Crystal & Space group & System & Functional & Result \\
\hline
Ruddlesden–Popper Sr$_3$V$_2$O$_7$ & I4/mmm & - & r2SCAN meta-GGA & volume 12.4 Å³ per atom \\
rhombohedral GdAu$_3$Al$_7$ & R$\bar{3}$c & - & r2SCAN meta-GGA & theoretical band gap with spin-orbit coupling 0.00 eV \\
Na2ZnGe & Cmcm & - & HSE06 with spin–orbit coupling & undoped Seebeck coefficient (300 K) -24 μV/K; undoped Seebeck coefficient (600 K) -35 μV/K; undoped Seebeck coefficient (900 K) -45 μV/K \\
Zr2W3TiC6 & P4mm & -1% biaxial strain in the (100) plane & GGA-PBEsol & theoretical band gap 0.00 eV \\